Calculated properties

Compound & Symmetry & Theory & Remark & Result \\
\hline
monoclinic ordered Hf0.5Ti0.5Nb2S9 & Pm & vdW-DF-cx & - & density 4.54 g cm⁻³; ΔE vs. competing phases 25 meV per atom; DOS at the Fermi level 0.23 per eV per atom \\
orthorhombic Rb2Au3 & Immm & DFT-r2SCAN & - & density 8.68 g cm⁻³; ΔE vs. competing phases -23 meV per atom; cohesive energy (E_coh) 2.69 eV/atom; DOS at the Fermi level 0.19 per eV per atom \\
triclinic Fe13O15 & P-1 & r²SCAN+U & - & density 5.43 g cm⁻³; ΔE vs. competing phases 51 meV per atom \\
amorphous Ge59Ba22Al13Ti6 oxide & - & r²SCAN+rVV10 & a learned potential made the glass & density 4.259 g cm⁻³; Young's modulus (Y) 53.055 GPa; average cation coordination number 5.000; mean bond length ⟨d⟩ 2.149 Å; per-atom formation energy -2.327 eV/atom \\
melt-quenched amorphous (In2O3)0.84(SnO2)0.113(Ga2O3)0.047 & - & r²SCAN+rVV10 & a learned potential made the glass & density 6.909 g cm⁻³; Young's modulus (Y) 112.977 GPa; average cation coordination number 5.668; mean bond length ⟨d⟩ 2.153 Å; per-atom formation energy -1.799 eV/atom \\
orthorhombic Sc6Au5 & Immm & DFT-r2SCAN & - & density 9.21 g cm⁻³; ΔE vs. competing phases 71 meV per atom; cohesive energy (E_coh) 4.50 eV/atom; DOS at the Fermi level 0.74 per eV per atom \\
BaLaAuTe2Se & Cmcm & r²SCAN+rVV10 & - & density 7.12 g cm⁻³ \\
melt-quenched amorphous Ge5Te62Se33 & - & r²SCAN+rVV10 & a learned potential made the glass & density 5.30 g cm⁻³ \\
melt-quenched amorphous Al0.45Si0.3Y0.25O1.37N0.187 & - & r²SCAN+rVV10 & a learned potential made the glass & density 3.58 g cm⁻³ \\
monoclinic CsCuCoF6 & C2/c & r²SCAN+U & - & density 4.47 g cm⁻³; ΔE vs. competing phases -3 meV per atom \\
cubic ordered Zr0.875Ti0.125Pd2Ga & Fm-3m & DFT-r2SCAN & - & density 9.38 g cm⁻³; ΔE vs. competing phases 47 meV per atom; cohesive energy (E_coh) 4.88 eV/atom; DOS at the Fermi level 0.67 per eV per atom \\
HgIn4Se3 & Pmn21 & r²SCAN+rVV10 & - & density 5.78 g cm⁻³; ΔE vs. competing phases 124 meV per atom; cohesive energy (E_coh) 2.80 eV/atom; DOS at the Fermi level 0.01 per eV per atom \\
trigonal Sr2Y2O5 & P-3m1 & DFT-r2SCAN & - & density 4.82 g cm⁻³; ΔE vs. competing phases 157 meV per atom; cohesive energy (E_coh) 6.22 eV/atom \\
rhombohedral CdAlSbTe & R3m & DFT-r2SCAN & - & density 4.88 g cm⁻³; ΔE vs. competing phases 201 meV per atom; cohesive energy (E_coh) 2.59 eV/atom; DOS at the Fermi level 0.14 per eV per atom \\
melt-quenched amorphous Si0.35Ba0.33Al0.32O1.025N0.324 & - & r²SCAN+rVV10 & a learned potential made the glass & density 3.93 g cm⁻³ \\
rhombohedral ordered Ga1.5Al1.5BSb4 & R3m & DFT-r2SCAN & - & density 5.057 g cm⁻³; mean nearest-neighbour distance 2.522 Å; lattice constant a 4.200 Å; c 82.91 Å; average first-shell bond length around the Sb site 2.584 Å \\
orthorhombic CsCuThTe3 & Cmcm & r²SCAN+rVV10 & - & density 6.23 g cm⁻³; ΔE vs. competing phases -41 meV per atom; cohesive energy (E_coh) 4.29 eV/atom \\
triclinic AlTi7F24 & P-1 & r²SCAN+U & - & density 3.19 g cm⁻³; ΔE vs. competing phases 6 meV per atom \\
monoclinic Hf9Ta7N24 & C2 & DFT-r2SCAN & - & density 10.91 g cm⁻³; cohesive energy (E_coh) 7.27 eV/atom; DOS at the Fermi level 0.23 per eV per atom \\
CsInH4 & I41/amd & DFT-r2SCAN & - & density 3.34 g cm⁻³; ΔE vs. competing phases 24 meV per atom; cohesive energy (E_coh) 2.22 eV/atom \\
rhombohedral HgGaSbTe & R3m & r²SCAN+rVV10 & - & density 6.88 g cm⁻³; cohesive energy (E_coh) 2.45 eV/atom \\
melt-quenched amorphous (Sc2O3)0.5(Y2O3)0.5 & - & r²SCAN+rVV10 & a learned potential made the glass & density 4.51 g cm⁻³ \\
tetragonal AgIn3As2Se2 & P-4m2 & DFT-r2SCAN & - & density 5.571 g cm⁻³; mean nearest-neighbour distance 2.637 Å; lattice constant a 4.290 Å; c 12.31 Å; average bond length from As to its 4 closest atoms 2.636 Å \\
rhombohedral Mo2Cr3Fe & R-3m & DFT-PBEsol & - & density 9.014 g cm⁻³; mean nearest-neighbour distance 2.479 Å; lattice constant a 4.668 Å; c 11.82 Å; average Mo-site bond length (16 nearest neighbors) 2.799 Å \\